Calculations on ordered chalcopyrite ZnSnP2 with HSE06 with spin-orbit coupling where it matters, averaged at 300 K yield an avg. mh* at the HSE06 level of 0.49 mₑ.